DFT results

KNa2Sb (Fm-3m, #225); r2SCAN+rVV10; density: 3.05 g/cm³; energy above competing phases: -18 meV/atom; cohesive energy: 2.08 eV/atom
rock-salt LiF, [001] axis strained uniaxially by +0.5%; GGA-PBEsol; density: 2.673 g/cm³; mean distance to the nearest neighbour: 2.001 Å; shortest distance from Li to its first shell of neighbours: 2.001 Å; longest distance from Li to its first shell of neighbours: 2.013 Å; mean transverse strain: -0.130 %; vs measured: unstrained LiF (rock salt, Fm-3m): density 2.639 g/cm³ (X-ray)
VBeC (P4/nmm); GGA-PBE; density: 5.01 g/cm³; cohesive energy: 5.86 eV/atom; states at Fermi level: 0.41 per eV per atom
Ir3S8 (R-3); r²SCAN; density: 7.53 g/cm³; energy above competing phases: -13 meV/atom; cohesive energy: 4.53 eV/atom
ZrPdCuBi (F-43m, #216); r²SCAN; density: 10.40 g/cm³; energy above competing phases: 298 meV/atom; cohesive energy: 4.17 eV/atom; states at Fermi level: 0.43 per eV per atom
CN2S2Cl2 (P2/c, #13); r2SCAN+D4; density: 2.15 g/cm³; energy above competing phases: 225 meV/atom
Sr2ZnBi2 (Pmmn, #59); r²SCAN; density: 6.45 g/cm³; energy above competing phases: 8 meV/atom; cohesive energy: 2.78 eV/atom; states at Fermi level: 0.024 per eV per atom
MnV4O5 (P21/m); r2SCAN+U; density: 5.50 g/cm³; energy above competing phases: 34 meV/atom